{"formula": "SrBa₃Au₄ intermetallic", "sg": "P3m1", "xc": "HISS", "cell volume (8 atoms) [Å³]": 326.9, "volume per atom [Å³]": 40.87}
{"formula": "Sr₂YbNbO₆ (strontium ytterbium niobium oxide)", "sg": "P2₁/c", "xc": "revPBE+D3", "unit cell volume [Å³]": 278.2, "number of formula units Z": 2}